Calculated properties

1. AgInTe2 (C2): r2SCAN unit cell volume 272.4 Å³, number of formula units Z 2, volume per atom 34.05 Å³
2. Cr3Ba6O14 (P3, #143): PBEsol unit cell volume (23 atoms) 381.6 Å³
3. Sn2PdRh3 (Pmc21, #26): r2SCAN unit cell volume (Z = 2) 191.6 Å³, volume per atom 15.97 Å³
4. In16SiAs15 (I-43m, #217): r2SCAN+rVV10 unit cell volume 1796 Å³, number of formula units Z 2